Computed values

## monoclinic ZrO2 (P21/c)
Boltzmann equation in r2SCAN results
off-diagonal fraction κOD/κL at 600 K (BTE, r2SCAN): 14 %
r2SCAN direction-averaged lattice thermal conductivity κL at 600 K: 5.2 W/m·K
ratio of κL in the most conductive direction to that in the least conductive at 600 K (Boltzmann transport, r²SCAN): 1.34
lattice thermal conductivity along the least conductive direction at 600 K (BTE, r2SCAN): 4.41 W/m·K
r2SCAN BTE mode-averaged phonon linewidth normalized by frequency at 600 K: 3.6 %